* CaMgIr (space group P-62m): DFT-r2SCAN real part of the dielectric function at 633 nm -4.6, dielectric loss factor ε″ at 633 nm wavelength 15
* C4H11N2O6P (space group P21, no. 4): r2SCAN+rVV10 calculated minimum vertical gap between the valence and conduction bands 5.39 eV
* C10H8I2F2N2Pt (space group P-1, no. 2), at 0.5 GPa: rVV10 volume per atom 12.8 Å^3/atom
* Pm-3m SrMg(111) on R-3m Al4C3(0001): r2SCAN+rVV10 shortest interatomic distance across the interface 2.29 angstrom, interface dipole potential -0.23 eV
* KMoOCl4 (space group P21/c, no. 14): DFT-HSE06 max. abs. magnetic moment per Mo atom (within atomic spheres) 0.39 μ_B
* Ti11CrAl6N6(11-23) surface (space group P31m, no. 157): DFT-r2SCAN surface energy per unit area 2.15 J/m2
* HfSnO4 (space group Cmmm, no. 65): DFT-PBEsol softest optical mode frequency at q = 0 (negative if unstable) 119.2 cm^-1, lattice thermal conductivity (κxx + κyy + κzz)/3 at room temperature 30.58 W/m-K, isotopically pure lattice thermal conductivity κ_pure at room temperature, averaged over x, y and z 31.13 W/m-K
* Ga3Al13 (space group Amm2, no. 38): DFT-r2SCAN hyperbolic bandwidth 0.00 eV, avg. Im ε_inter for λ from 800 to 2500 nm 57
* N substituting for Ge or Si at the Si0.5Ge0.5/Si(110) heterointerface, 1.19×10¹⁴ cm⁻²: DFT-r2SCAN (remark: another sort of site lies lower; the alloy is an ordered stand-in) interface segregation energy E_seg with respect to bulk Si -0.10 eV, dopant energy at the interface relative to that in bulk Si0.5Ge0.5 -0.02 eV, partition energy ΔE_part (Si0.5Ge0.5 − Si) -0.08 eV, change in the band offsets of Si0.5Ge0.5 relative to Si -0.01 eV
* VCr3N (space group P4/nmm, no. 129): DFT-r2SCAN magnetic moment 0.00 μB/atom
* Co3Ru3Al5Ge (space group Cmm2), 1 + 1 superlattice: DFT-PBEsol enthalpy of formation -0.57 eV/atom
* Cs3Mn2H9 (space group P63/mmc): DFT-r2SCAN E_above_hull 0.0 meV per atom, atomisation energy per atom 2.33 eV/atom, density ρ 3.13 g/cm^3
* MgPd2As (space group Cmcm, no. 63): DFT-r2SCAN real part of the dielectric function at 633 nm -3.1, dielectric loss factor ε″ at 633 nm wavelength 13
* RbV2PS10 (space group Pc, no. 7): r2SCAN+rVV10 rubidium 4p occupation number per atom 6.0, normalized first moment of the occupied Rb 4p projected density of states about the VBM -10.58 eV, vanadium 3d occupation number per atom 3.8, normalized first moment of the occupied V 3d projected density of states about the VBM -2.08 eV, phosphorus 3p occupation number per atom 2.8, sulfur 3p occupation number per atom 4.4
* Cu3InTiS4 (space group P21/m, no. 11): DFT-r2SCAN average atomic basin volume of copper from Bader analysis 12.8 Å3, average atomic basin volume of indium from Bader analysis 32.5 Å3, average atomic basin volume of titanium from Bader analysis 9.9 Å3, average atomic basin volume of sulfur from Bader analysis 26.9 Å3
* WInO4 (space group Cmmm, no. 65), uniaxial [010] strain of +2%, laterally clamped: DFT-PBEsol calculated Eg 0.00 eV
* β-In0.25Ga1.75O3/β-Ga2O3 heterojunction on β-Al0.75In0.5Ga0.75O3(010): a dielectric-dependent hybrid+SOC band offset CBM(β-Ga2O3) − CBM(β-In0.25Ga1.75O3) 0.184 eV, calculated band gap Eg of β-In0.25Ga1.75O3 4.74 eV, calculated band gap Eg of β-Ga2O3 4.87 eV
* half-Heusler ScNiBi: r2SCAN shifted to the HSE06 gap 589 nm absorption coefficient due to k-conserving transitions 43 per μm, photovoltaic efficiency limit of a 0.5 μm film from direct optical transitions 1.4 %
* BaRu3O9 (space group P21/m): DFT-r2SCAN volume per atom 12.8 Å^3/atom
* Sc4GeS3 (space group I4/mmm): DFT-HSE06 calculated Eg 0.00 eV
* K2U3O8(SeO3)2 (space group P-1, no. 2): DFT-r2SCAN potassium 3p occupation number per atom 6.0, normalized first moment of the occupied K 3p projected density of states about the VBM -11.36 eV, uranium 6d occupation number per atom 1.7, normalized first moment of the occupied U 6d projected density of states about the VBM -3.37 eV, uranium 5f occupation number per atom 2.6, normalized first moment of the occupied U 5f projected density of states about the VBM -1.89 eV
* MnAsO4·H2O (space group C2/c, no. 15): r2SCAN+U vibrational free energy at 50 K 130 meV per atom, vibrational free energy at 100 K 129 meV per atom, vibrational free energy at 200 K 122 meV per atom, vibrational free energy at 298 K 109 meV per atom, vibrational free energy at 600 K 41 meV per atom, vibrational free energy at 1000 K -96 meV per atom
* TlMgMnBr5 (space group C2/c, no. 15): r2SCAN+U+rVV10 Néel temperature TN 2.0 K, magnetic ordering temperature in the mean-field approximation 2.9 K, Weiss temperature θW -4.0 K, width of the magnon spectrum 0.33 meV, highest magnon speed 0.22 km/s, slowest spin-wave velocity vsw 0.13 km/s
* lanthanum metaphosphate (LaP3O9) (space group C2221, no. 20): DFT-r2SCAN E_above_hull 0.0 meV per atom, atomisation energy per atom 5.78 eV/atom, density ρ 3.42 g/cm^3 [lab value: LaP3O9 (amorphous): density = 3.26 g/cm³ (melt-quenched glass)]